Simulation summary

r2SCAN gives N1 Sb1 Zr2 (No. 194) a formation energy per atom of -1.2 eV atom⁻¹. PBEsol predicts that Pd1 Rb2 S4 Se2 (No. 84) has a formation energy per atom of -0.5 eV atom⁻¹. r2SCAN predicts that the sodium bismuth oxide Na3Bi5O12 (No. 6) has a formation energy per atom of -1.2 eV atom⁻¹. r2SCAN predicts that I1 S1 Tl3 (No. 99) has a formation energy per atom of -0.4 eV atom⁻¹. r2SCAN predicts that the rubidium lithium tungsten oxide RbLiWO4 (No. 173) has a formation energy per atom of -2.4 eV atom⁻¹. AM05 predicts that the tantalum tungsten niobium phosphide TaWNb2P4 (No. 38) has a formation energy per atom of -0.9 eV atom⁻¹. r2SCAN+U predicts that As1 Cr2 O7 (No. 2) has a formation energy per atom of -1.7 eV atom⁻¹. r2SCAN+D4 gives C1 Cl3 Y2 (No. 12) a formation energy per atom of -2.0 eV atom⁻¹.